Computed values

HfPtRuSi2 in I-4m2 / GGA-PBE / unit cell volume (Z = 2) 156.8 Å³
O7Pd2V2 in C2/c / r²SCAN / cell volume 699.2 Å³ / number of atoms in the cell 44
O4SiZr in F-43m / SevenNet-0 (machine-learned potential) / cell volume 575.8 Å³ / number of formula units Z 4
Au2Ca7Pd2 in Imm2 / r²SCAN / volume of the unit cell (Z = 2) 610.3 Å³
elpasolite CoCs2F6K / r2SCAN+rVV10 / unit cell volume (40 atoms) 680.4 Å³
IrSi2 in Fm-3m / SevenNet-0 (machine-learned potential) / unit-cell volume 187.7 Å³ / number of atoms in the cell 12
GaSe5SrTa in C2/c / r2SCAN+D3(BJ) / cell volume V 840.0 Å³ / number of atoms in the cell 32
C2SiTa in P3m1 / LDA / unit-cell volume 48.08 Å³ / number of formula units Z 1
GeO4Si in Pnc2 / GGA-PBEsol / conventional cell volume 101.5 Å³ / number of formula units Z 2 / volume per atom 8.454 Å³
CdSrZn in P4/nmm / AM05 / unit cell volume 159.4 Å³ / number of atoms in the cell 6
Cu2SbTe2 in R-3m / r²SCAN / cell volume V (hexagonal axes) 805.2 Å³ / number of formula units Z 6
CsHSe in R3m / PET-OMAD-S (machine-learned potential) / cell volume V (hexagonal axes) 291.4 Å³ / number of atoms in the cell 9
AlCa2NO2 in Cmc2_1 / LDA / cell volume V (24 atoms) 340.4 Å³ / volume per atom 14.19 Å³
BBeLiO3 in P1 / r2SCANh / unit-cell volume (Z = 1) 46.80 Å³
Ga2InS2Se in Cm / r2SCAN+D3(BJ) / volume of the unit cell (24 atoms) 593.2 Å³
Cs12F28FeIr3 in Immm / HSE / cell volume V 1904 Å³ / number of formula units Z 2
Be8Mg7OsP32Si16 in P1 / r²SCAN / cell volume V 1191 Å³ / number of formula units Z 1
BeCd4O5 in P1 / r²SCAN / cell volume 126.2 Å³ / number of formula units Z 1
La2O12W3 in C222 / r2SCAN0 / cell volume (Z = 2) 705.8 Å³ / volume per atom 20.76 Å³
TaWCo4Al2 in P4/mmm / GGA-PBEsol / unit cell volume 100.3 Å³ / number of formula units Z 1 / volume per atom 12.53 Å³
CI4 in Fdd2 / PBEsol+D3 / volume of the conventional unit cell (40 atoms) 1441 Å³
Fe2HgI8K in P-1 / r2SCAN+U+rVV10 / unit-cell volume 465.5 Å³ / number of formula units Z 1 / volume per atom 38.79 Å³
BInP2 in R-3m / GGA-PBE / unit-cell volume (hexagonal axes) 194.7 Å³ / number of atoms in the cell 12
chalcopyrite CuGaSe2 / GGA-PBEsol / unit cell volume 344.4 Å³ / number of formula units Z 4 / volume per atom 21.53 Å³